DFT results

Ga in place of Si at the interface of Al(001) on Si(001) (1.69×10¹⁴ per cm²) was studied in r2SCAN meta-GGA (remark: another sort of site lies lower; the contact is strongly strained; an idealized interface; this method failed its lab check), where its segregation energy from bulk Si equals -0.64 eV.
Within HSE06 hybrid DFT, S in place of P at the interface of TiN(001) on InP(001) (1.43×10¹⁴ per cm²) (remark: the reference site may not be converged; an idealized interface; the same calculation in r2SCAN failed its lab check on Si and Ge) is found to have an E(solute at interface) − E(solute in bulk InP) of -1.44 eV.
Within HSE06 hybrid DFT, Se replacing As at the interface between In0.5Al0.5As and the In0.5Ga0.5As(001) substrate (1.44×10¹⁴ per cm²) is found to have an E(solute at interface) − E(solute in bulk In0.5Ga0.5As) of 0.06 eV, an E(solute at interface) − E(solute in bulk In0.5Al0.5As) of -0.11 eV and a solute energy within In0.5Al0.5As referenced to that within In0.5Ga0.5As of 0.17 eV.
Within HSE06 hybrid DFT, substitutional Fe on the Al or Ga site at the AlN/GaN(0001) heterointerface (2.85×10¹⁴ per cm²) is found to have an E(solute at interface) − E(solute in bulk GaN) of -0.08 eV, an E(solute at interface) − E(solute in bulk AlN) of 0.00 eV, a solute energy within AlN referenced to that within GaN of -0.08 eV and a change in band lineup (AlN minus GaN) of -0.07 eV.